Calculated properties

compound; symmetry; system; method; remark; result
MgPd4Sn2; R-3m, #166; -; r2SCAN; -; "mean Bader basin volume (Mg) 5.3 Å³; mean Bader basin volume (Pd) 20.9 Å³; mean Bader basin volume (Sn) 18.3 Å³"
YRu4P2; P4_2/mnm, #136; -; HSE06; -; density of states within about 0.4 eV of the Fermi level 0.516 states/eV per atom
NaF(100) on top of Li2Te(111); -; -; r2SCAN+rVV10 with HSE06 band edges; -; "valence offset (film less substrate) -4.49 eV; conduction offset (film less substrate) 1.43 eV"
ordered Mg0.25Hg0.75Se; P-43m, #215; fluorine at the selenium position, in the growth limit that most favours this defect; r2SCAN+rVV10 with HSE06 band edges; -; formation energy with Fermi level in mid gap 1.27 eV
C13H19AlCl2N2; C2/c, #15; -; r2SCAN+rVV10 shifted to the HSE06 gap; -; "onset of direct absorption at 1 per μm 4.66 eV; theoretical onset above band gap 0.00 eV; onset of direct absorption at 10 per μm 4.68 eV; direct absorption at 589 nm 0.00 per μm; efficiency of an ideal solar cell 0.5 μm thick by direct absorption 0.0 %"
3R-silver indium oxide; -; O 1s core level; HSE06; -; binding energy from the valence band top 527.52 eV
La3Ag2Ga; P-3m1, #164; -; r2SCAN; -; "mean Bader basin volume (La) 25.0 Å³; mean Bader basin volume (Ag) 29.7 Å³; mean Bader basin volume (Ga) 30.9 Å³"
Ag2TeF6; P4_2/mnm, #136; -; HSE06; -; "theoretical least direct gap 4.44 eV; theoretical band gap with spin-orbit coupling 3.92 eV; theoretical least direct gap with spin-orbit coupling 4.32 eV"
Mg2Au3Bi; P4/mmm, #123; (101) surface, 15.8 Å thin film; OFR2; -; work function 3.86 eV
SrPt2O4; P4_2/mmc, #131; gap: HSE06, wavelength: 365, period: 100, width: 30, height: 150; Meep, on r2SCAN; -; "wire-grid extinction ratio at 365 nm 9.9 dB; wire-grid transmittance at 365 nm 72 %"
V6MnFe; Pm-3; -; r2SCAN; -; "permittivity at 633 nm (ε1) -8.8; permittivity at 633 nm (ε2) 35"
triclinic CaSi2O5; -; temp. 300 K; r2SCAN; -; "median free path (heat carriers) 38 nm; median speed (heat carriers) 4.7 km/s; median lifetime (heat carriers) 6.9 ps"
Ti(10-10)/GdNbO4(010) interface; -; -; r2SCAN+rVV10; this method failed a lab check: work of separation; work of separation 2.51 J/m²
Ti6RuCu5; Cmm2, #35; (010) surface, 6.5 Å thin film; PBEsol; -; surface energy 1.91 J/m²
Rh2Pt9Ag; P4/mmm, #123; -; r2SCAN; -; "states at the Fermi level per eV per atom of its element (Rh 4d) 1.80; states at the Fermi level per eV per atom of its element (Pt 5d) 1.30; states at the Fermi level per eV per atom of its element (Ag 4d) 0.15"
Zr3Co2Al5; P4/mbm, #127; -; r2SCAN; -; "elastic constant (C11) 244 GPa; elastic constant (C12) 76.4 GPa; elastic constant (C13) 84.4 GPa; elastic constant (C33) 248 GPa; elastic constant (C44) 111 GPa; elastic constant (C66) 72.8 GPa"